DFT (r2SCAN) run on Sr2Ir2Si2B (space group #12) finished: 450 nm reflectance = 37 %, 550 nm reflectance = 40 %, 633 nm reflectance = 37 %, 650 nm reflectance = 37 %
DFT (r2SCAN) run on AcRhSbO (space group #129) finished: 450 nm reflectance = 29 %, 550 nm reflectance = 39 %, 633 nm reflectance = 42 %, 650 nm reflectance = 40 %